{"formula": "FeSc4Cl5", "sg": "P42/nnm", "xc": "DFT (r2SCAN)", "energy above the convex hull [meV atom⁻¹]": 0.0, "cohesive energy per atom [eV per atom]": 4.47, "mass density [g/cc]": 3.17}
{"formula": "CsRbMnCl4", "sg": "P2_1/m", "xc": "r2SCAN+U+rVV10", "energy above the convex hull [meV atom⁻¹]": 38, "mass density [g/cc]": 3.12}
{"formula": "KTlZrS3", "sg": "P2_1/m", "xc": "r2SCAN+rVV10", "energy above the convex hull [meV atom⁻¹]": 0.0, "cohesive energy per atom [eV per atom]": 4.54, "mass density [g/cc]": 4.76, "formation energy per atom including spin-orbit coupling [eV per atom]": -1.441}
{"formula": "TeSe2", "sg": "R-3m", "xc": "r2SCAN+rVV10", "energy above the convex hull [meV atom⁻¹]": 14, "cohesive energy per atom [eV per atom]": 2.64, "mass density [g/cc]": 5.71, "formation energy per atom including spin-orbit coupling [eV per atom]": 0.011}
{"formula": "LiTlPtO4", "sg": "Imma", "xc": "DFT (r2SCAN)", "energy above the convex hull [meV atom⁻¹]": 71, "cohesive energy per atom [eV per atom]": 4.00, "mass density [g/cc]": 8.25, "formation energy per atom including spin-orbit coupling [eV per atom]": -1.044}
{"formula": "K2CeTa5O15", "sg": "P4/mbm", "xc": "r2SCAN+U", "energy above the convex hull [meV atom⁻¹]": 0.0, "mass density [g/cc]": 7.29}
{"formula": "Mg2Se3O8", "sg": "C2/c", "xc": "DFT (r2SCAN)", "energy above the convex hull [meV atom⁻¹]": 21, "cohesive energy per atom [eV per atom]": 4.13, "mass density [g/cc]": 3.66}
{"formula": "NaTlSnF6", "sg": "P312", "xc": "DFT (r2SCAN)", "energy above the convex hull [meV atom⁻¹]": 23, "cohesive energy per atom [eV per atom]": 3.98, "mass density [g/cc]": 4.59, "formation energy per atom including spin-orbit coupling [eV per atom]": -2.653}
{"formula": "ZnRe2O8", "sg": "P-3m1", "observed": "ZnRe2O8 (phase not stated): density = 5.46 g/cm³", "xc": "r2SCAN+rVV10", "energy above the convex hull [meV atom⁻¹]": 0.0, "cohesive energy per atom [eV per atom]": 5.42, "mass density [g/cc]": 5.54, "formation energy per atom including spin-orbit coupling [eV per atom]": -1.727}
{"formula": "AgICl2", "sg": "C2/m", "xc": "r2SCAN+rVV10", "energy above the convex hull [meV atom⁻¹]": 31, "cohesive energy per atom [eV per atom]": 2.25, "mass density [g/cc]": 4.68, "formation energy per atom including spin-orbit coupling [eV per atom]": -0.447}
{"formula": "Ag2GeO3", "sg": "P2_12_12_1", "xc": "DFT (r2SCAN)", "energy above the convex hull [meV atom⁻¹]": 15, "cohesive energy per atom [eV per atom]": 4.00, "mass density [g/cc]": 6.50}
{"formula": "LiSr4B3N6", "sg": "Im-3m", "observed": "density = 3.797 g/cm³ (cubic, X-ray density)", "xc": "DFT (r2SCAN)", "energy above the convex hull [meV atom⁻¹]": 0.0, "cohesive energy per atom [eV per atom]": 5.28, "mass density [g/cc]": 3.81}
{"formula": "orthorhombic ZnSnN2", "sg": "Pna21", "xc": "DFT (r2SCAN)", "energy above the convex hull [meV atom⁻¹]": 0.0, "cohesive energy per atom [eV per atom]": 3.67, "mass density [g/cc]": 6.54, "formation energy per atom including spin-orbit coupling [eV per atom]": -0.085}
{"formula": "Ba2TlPb", "sg": "P2_1/m", "xc": "DFT (r2SCAN)", "energy above the convex hull [meV atom⁻¹]": 0.0, "cohesive energy per atom [eV per atom]": 2.92, "mass density [g/cc]": 6.81, "formation energy per atom including spin-orbit coupling [eV per atom]": -0.717}
{"formula": "CeBr3Cl", "sg": "Imma", "xc": "r2SCAN+rVV10", "energy above the convex hull [meV atom⁻¹]": 78, "cohesive energy per atom [eV per atom]": 3.85, "mass density [g/cc]": 4.12}
{"formula": "(Br5)(AsF6)", "sg": "C2/c", "xc": "r2SCAN+rVV10", "energy above the convex hull [meV atom⁻¹]": 30, "cohesive energy per atom [eV per atom]": 2.59, "mass density [g/cc]": 3.31}
{"formula": "K3Sm2ErTe6", "sg": "C2/m", "xc": "r2SCAN+rVV10", "remark": "4f levels left out", "energy above the convex hull [meV atom⁻¹]": 2, "mass density [g/cc]": 5.28, "formation energy per atom including spin-orbit coupling [eV per atom]": -1.645}
{"formula": "Ba3AlAs3", "sg": "Cmce", "observed": "density = 4.87 g/cm³ (orthorhombic, 200 K, from X-ray cell)", "xc": "r2SCAN+rVV10", "energy above the convex hull [meV atom⁻¹]": 0.0, "cohesive energy per atom [eV per atom]": 4.09, "mass density [g/cc]": 4.86}
{"formula": "NiCr2O4", "sg": "Ima2", "observed": "NiCr2O4 (spinel, Fd-3m): density = 5.27 g/cm³", "xc": "r2SCAN+U", "energy above the convex hull [meV atom⁻¹]": 22, "mass density [g/cc]": 5.21}
{"formula": "PrZr2F11", "sg": "Ibam", "xc": "DFT (r2SCAN)", "remark": "4f levels left out", "energy above the convex hull [meV atom⁻¹]": 10, "mass density [g/cc]": 4.07}
{"formula": "CuFe5(PO4)6", "sg": "R3", "xc": "r2SCAN+U", "energy above the convex hull [meV atom⁻¹]": 58, "mass density [g/cc]": 3.57}
{"formula": "Tl3MnIn3Br8", "sg": "R-3m", "xc": "r2SCAN+U+rVV10", "energy above the convex hull [meV atom⁻¹]": 72, "mass density [g/cc]": 4.98, "formation energy per atom including spin-orbit coupling [eV per atom]": -0.827}
{"formula": "Ti2Fe2CoIrAl2", "sg": "P-4m2", "xc": "DFT (r2SCAN)", "energy above the convex hull [meV atom⁻¹]": 11, "cohesive energy per atom [eV per atom]": 5.33, "mass density [g/cc]": 8.46, "formation energy per atom including spin-orbit coupling [eV per atom]": -0.615}
{"formula": "Rb4Zn2SnGe", "sg": "Amm2", "xc": "DFT (r2SCAN)", "energy above the convex hull [meV atom⁻¹]": 0.0, "cohesive energy per atom [eV per atom]": 1.84, "mass density [g/cc]": 3.71, "formation energy per atom including spin-orbit coupling [eV per atom]": -0.210}